Computed values

formula, symmetry, functional, R(450 nm) [%], R(550 nm) [%], R(633 nm) [%], R(650 nm) [%]
Mg2In9Sn, "P4/mmm, No. 123", r²SCAN, 91, 91, 91, 90